GGA-PBE run on HfZnN2 (P3m1) finished: volume of the conventional unit cell (4 atoms) = 49.24 Å³
r²SCAN run on Al3PdRh2Hf3 (P-62m) finished: volume of the conventional unit cell (9 atoms) = 152.1 Å³, volume per atom = 16.90 Å³
BLYP run on rhombohedral Al4C3 (R-3m) finished: volume of the conventional unit cell (hexagonal axes, Z = 3) = 249.6 Å³, volume per atom = 11.88 Å³
GGA-PBE run on Zn5V4 (I4/mmm) finished: volume of the conventional unit cell (18 atoms) = 252.0 Å³
GGA-PBEsol run on Mg4ScSe5 (I4/mmm) finished: volume of the conventional unit cell = 404.3 Å³, number of formula units Z = 2
GGA-PBEsol run on In4AlSb5 (Imm2) finished: volume of the conventional unit cell = 668.6 Å³, number of formula units Z = 2, volume per atom = 33.43 Å³
PBE+D3(BJ) run on Ge5S8Se2 (P-3m1) finished: volume of the conventional unit cell = 298.2 Å³, number of atoms in the cell = 15
r²SCAN run on PtCo2Mo (I-4m2) finished: volume of the conventional unit cell (Z = 2) = 104.4 Å³
vdW-DF-C09 run on cubic PbHfO3 (Pm-3m) finished: volume of the conventional unit cell = 70.29 Å³, number of formula units Z = 1
vdW-DF3-opt1 run on Al3Ir2La (P6/mmm) finished: volume of the conventional unit cell = 107.6 Å³, number of formula units Z = 1
GGA-PBEsol run on Ti2PdNi (Pm) finished: volume of the conventional unit cell = 56.49 Å³, number of atoms in the cell = 4
r²SCAN run on Mn6CrTa5 (Immm) finished: volume of the conventional unit cell (Z = 2) = 327.5 Å³, volume per atom = 13.64 Å³
PET-OMat-S (machine-learned potential) run on IrGaS (Pmn21) finished: volume of the conventional unit cell (Z = 2) = 99.98 Å³, volume per atom = 16.66 Å³
r²SCAN run on CaB2C4 (Amm2) finished: volume of the conventional unit cell = 158.6 Å³, number of formula units Z = 2
PET-OMAD-S (machine-learned potential) run on InTiSi (Cmcm) finished: volume of the conventional unit cell = 204.6 Å³, number of atoms in the cell = 12, volume per atom = 17.05 Å³
r²SCAN run on RbTi2As2 (I4/mmm) finished: volume of the conventional unit cell = 263.5 Å³, number of atoms in the cell = 10